orthorhombic K2LiAsO4 (No. 19) (temperature: 300) was studied in Boltzmann equation in r2SCAN, where its mean κ_lat at room temperature obtained by solving the phonon Boltzmann equation with r2SCAN force constants equals 0.82 W/mK, its κ_lat along the lowest-conductivity axis (T = 300 K, BTE, r²SCAN) equals 0.65 W/mK, its κL,max/κL,min at room temperature (r2SCAN, BTE) equals 1.41, its r2SCAN BTE mode-averaged phonon linewidth normalized by frequency at room temperature equals 6.40 % and its fraction of the phonon thermal conductivity carried by interband tunneling at room temperature (r2SCAN BTE) equals 48.00 %. monoclinic In16O17 (No. 8) (temperature: 300) was studied in Boltzmann equation in r2SCAN, where its mean κ_lat at room temperature obtained by solving the phonon Boltzmann equation with r2SCAN force constants equals 2.43 W/mK, its κ_lat along the lowest-conductivity axis (T = 300 K, BTE, r²SCAN) equals 1.09 W/mK, its κL,max/κL,min at room temperature (r2SCAN, BTE) equals 2.98, its r2SCAN BTE mode-averaged phonon linewidth normalized by frequency at room temperature equals 7.79 % and its fraction of the phonon thermal conductivity carried by interband tunneling at room temperature (r2SCAN BTE) equals 33.57 %.